Calculated properties

| crystal | space group | system | functional | remark | result |
|---|---|---|---|---|---|
| Sc4Te3Se(201) slab | Cmmm, orthorhombic | Sc-terminated, with Sc2Te3Se beneath | DFT (r2SCAN) | - | azimuthally averaged tensile surface stress 1.6 N/m |
| C38H22 | P21/c, monoclinic | - | MS1 | doubtful | direction-averaged hole mass mh (harmonic mean) 3.886 m_0 |
| Pt6In2H | Fm-3m, cubic | - | DFT (r2SCAN) | - | main component Vzz of the EFG tensor at In 0.00 ×10²¹ V/m²; main component Vzz of the EFG tensor at H 0.00 ×10²¹ V/m² |
| Zr3Zn4In2(010) slab | C2/m, monoclinic | 6.6 Å film | hybrid DFT (HSE06) | doubtful: it includes the strain energy of another functional's geometry | γ_surf 1.55 J/m^2 |
| Ni15O16 | R-3m | - | hybrid DFT (HSE06) | - | calculated band gap in one spin channel 4.04 eV |
| CaZnSb2 | I4/mmm, tetragonal | - | r²SCAN+rVV10 | - | absorption cross section per particle volume (C_abs/V) for a small sphere immersed in water, 400 to 700 nm 7.3 μm²/μm³; absorption cross section per particle volume (C_abs/V) for a small sphere immersed in water, 700 to 1350 nm 9.7 μm²/μm³ |
| alpha-Al2O3 | R-3c | C on Al's site next to Zr on Al's site | hybrid DFT (HSE06) | - | association energy (EF at the VBM, isolated defects minus complex) -0.19 eV; association energy (EF at midgap, isolated defects minus complex) 0.67 eV |
| PuPt(001) slab | Cmcm, orthorhombic | PuPt-terminated, with PuPt beneath | DFT (r2SCAN) | - | surface relaxation Δz of the outer Pu atoms (relative to the slab center, outward positive) -0.06 Å; surface relaxation Δz of the outer Pt atoms (relative to the slab center, outward positive) -0.21 Å |
| C14H13NO7 | P21, monoclinic | - | hybrid DFT (HSE06) | - | calculated minimum direct band gap 3.45 eV; calculated Eg^SOC 3.38 eV |
| BaZn | P4/mmm | on the lattice of BaMg | hybrid DFT (HSE06) | - | calculated energy band gap 0.00 eV |
| ScNb2Al4 | I4/mmm, tetragonal | - | DFT (r2SCAN) | - | ρλ product along the least favorable axis 20.0 ×10⁻¹⁶ Ω m² |
| Sr3Ga4Ge4 | C2/m, monoclinic | - | DFT (r2SCAN) | - | density of states at the Fermi level 0.24 per eV per atom |
| CsLaZnTe3 | Cmcm | - | r²SCAN+SOC | - | spin splitting of the valence band 0.00 meV; VB spin-splitting coefficient α 0.00 eV Å; SOC-induced conduction-band spin splitting 0.00 meV; spin-splitting parameter α of the conduction band 0.00 eV Å |
| Cs2ZnGeCl6 | Fm-3m | - | r²SCAN+rVV10 | - | distance to the convex hull 34 meV/atom; E_coh per atom 3.22 eV atom⁻¹; mass density 3.84 g/cm³ |
| ScRuRhGa | F-43m, cubic | - | DFT (r2SCAN) | - | bare conduction-electron plasma energy Ep 5.06 eV; energy of the lowest-lying plasmon 14.23 eV; absorptance averaged over the solar spectrum in the opaque limit 47 %; daylight transmission at 10 nm thickness 31 %; average interband ε₂ between 800 and 2500 nm 20 |
| Nb2Co2Ni | Immm, orthorhombic | - | DFT (r2SCAN) | - | nearest-neighbour Co–Co distance 2.20 Å; shortest Co–Ni bond length 2.37 Å; shortest Nb–Co bond length 2.47 Å |
| GdAgZnP2 | P3m1, trigonal | - | DFT (r2SCAN) | - | m*_DOS (electrons) 1.2 m_0; effective conduction band density of states (300 K) 3.5e+19 cm^-3; CB1–CB2 separation within the CBM spin channel 0.00 eV; hole eff. mass 0.33 m_0; DOS effective mass m*_DOS (holes) 0.66 m_0; valence-band effective DOS at 300 K 1.3e+19 cm^-3 |
| B2 RhAl | Pm-3m, cubic | +2% uniaxial strain along [110], other dimensions held | vdW-DF-cx | - | lowest zone-center optical phonon frequency (negative if imaginary) 267.8 cm⁻¹ |
| Ir5GaAl4 | P4/mmm, tetragonal | 193Ir Mössbauer spectroscopy | DFT (r2SCAN) | - | average Mössbauer isomer shift (IS) referenced to iridium metal -0.69 mm/s |
| PdSb2 | Pnnm, orthorhombic | - | DFT (r2SCAN) | - | ρλ product along the least favorable axis 20.4 ×10⁻¹⁶ Ω m² |
| Sr2ScGaO5 | Ima2, orthorhombic | nickel substitutional on scandium | r²SCAN with HSE06 band edges | - | number of unpaired spins in charge state +1 0.00; number of unpaired spins in charge state 0 1; number of unpaired spins in charge state -1 2 |
| Zr3W2 | I4/mmm, tetragonal | -0.8% uniaxial strain along [001] | DFT (r2SCAN) | - | a 3.394 Å; lattice parameter c 17.14 Å; mass density 10.79 g/cm³; mean nearest-neighbour (NN) spacing 2.853 Å; minimum first-shell distance around W 2.827 Å; d_max from W to its first coordination shell 2.955 Å |
| Sr2Pt3O8(0001) slab | R-3m, rhombohedral | Sr-terminated, with 3 O beneath | DFT (r2SCAN) | - | calculated surface electronic gap 0.99 eV |
| MnGaSn | I4mm, tetragonal | +1.5% biaxial strain in the (001) plane, other dimensions held | DFT (r2SCAN) | - | calculated energy band gap 0.00 eV |